| Compound | Space group | System | Theory | me* [m0] |
|---|---|---|---|---|
| ZnBeSeTe | P3m1 | - | PBE+D3(BJ) | 0.16 |
| ZnSiN2 | R-3m | +1.6% biaxial strain parallel to (0001) | PBE | 0.43 |
| Sn4S5Se3 | Cm | - | PBEsol+D3 | 0.36 |
| HfGeO4 | Cmmm | - | PBEsol | 0.34 |